DFT results

With HSE, we obtain for wurtz-stannite HgAg2GeS4 a unit cell volume of 373.4 Å³, a number of formula units Z of 2 and a volume per atom of 23.34 Å³. With PET-MAD-S 1.6 (machine-learned potential), we obtain for Hf2Ni2Al (P4/mbm) a unit cell volume (Z = 2) of 157.9 Å³. With r²SCAN, we obtain for MoTaSi2As2 (No. 99) a unit cell volume (6 atoms) of 94.18 Å³. With GGA-PBE, we obtain for Os2Y3Ge3 (No. 63) a unit cell volume of 649.0 Å³ and a number of formula units Z of 4. Calculations on Ta2Hf2Se2TeS5 (No. 8) with rVV10 yield a unit cell volume of 559.3 Å³ and a number of formula units Z of 2. With GGA-PBEsol, we obtain for ZrTa2C3 (C2/m) a unit cell volume (24 atoms) of 275.1 Å³. With GGA-PBEsol, we obtain for Pb2SrSe3 (No. 71) a unit cell volume (Z = 2) of 348.1 Å³. Calculations on CoBC (P-6m2) with SevenNet-l3i5 (machine-learned potential) (remark: doubtful: it relaxed to a cell whose proportions differ from the given one's by over 8%) yield a unit cell volume of 20.95 Å³, a number of formula units Z of 1 and a volume per atom of 6.985 Å³. With PET-OMat-S (machine-learned potential), we obtain for Co2RuFeZr2Sc2 (No. 107) a unit cell volume (16 atoms) of 257.7 Å³ and a volume per atom of 16.11 Å³. With r²SCAN, we obtain for HgCu2GeTe2S2 (No. 5) a unit cell volume of 383.4 Å³, a number of formula units Z of 2 and a volume per atom of 23.96 Å³. With GGA-PBE, we obtain for Al2GaP3 (No. 9) a unit cell volume of 500.7 Å³ and a number of formula units Z of 4. With r²SCAN, we obtain for GdB2C (Pmma) a unit cell volume (8 atoms) of 91.92 Å³.